| Formula | Space group | Functional | Result |
|---|---|---|---|
| Ti3In2Al | P4/mmm | PBEsol | unit cell volume 105.2 Å³; number of atoms in the cell 6 |
| LuGa2AlO6 (lutetium gallium aluminum oxide) | R3, no. 146 | PBEsol | unit cell volume (hexagonal axes) 310.2 Å³; number of atoms in the cell 30 |
| Ni2NbO5 (nickel niobium oxide) | Pbcn, no. 60 | HSE06 | unit cell volume 674.6 Å³; number of formula units Z 8 |
| Ge2Sb4STe7 | Pm, no. 6 | rVV10 | unit cell volume 444.4 Å³; number of formula units Z 1 |
| WNb3Se7Te | P3m1, no. 156 | GFN1-xTB (tight binding) | unit cell volume (Z = 1) 212.5 Å³; volume per atom 17.71 Å³ |
| PbGe4C | P3m1 | HSEsol | unit cell volume (Z = 1) 118.2 Å³; volume per atom 19.69 Å³ |
| NaAl2TaN4 (sodium aluminum tantalum nitride) | R-3m, no. 166 | r2SCAN+rVV10 | unit cell volume (hexagonal axes) 272.2 Å³; number of formula units Z 3; volume per atom 11.34 Å³ |
| USb2O6 | C2/m, no. 12 | r2SCAN+D3(BJ) | unit cell volume (Z = 2) 266.6 Å³; volume per atom 14.81 Å³ |
| YFeI (yttrium iron iodide) | P-3m1, no. 164 | r2SCAN+D3(BJ) | unit cell volume 157.7 Å³; number of atoms in the cell 6; volume per atom 26.29 Å³ |
| Sr2CrMn2As2O2 | I4/mmm | r²SCAN | unit cell volume (18 atoms) 317.3 Å³ |
| WRu15Si16 (tungsten ruthenium silicide) | Fm-3m, no. 225 | r²SCAN | unit cell volume (128 atoms) 1595 Å³ |
| La2InSbO7 | Imma, no. 74 | r²SCAN | unit cell volume (Z = 4) 623.0 Å³; volume per atom 14.16 Å³ |